r2SCAN predicts that SrHf4(PO4)6 [R-3, No. 148] (evaluated at temperature T = 300 K) has a volumetric heat capacity at constant volume of 1.88 MJ/(m³ K).
r2SCAN gives KAlP4O12 [C2/m, No. 12] (evaluated at temperature T = 600 K) a volumetric heat capacity at constant volume of 2.46 MJ/(m³ K).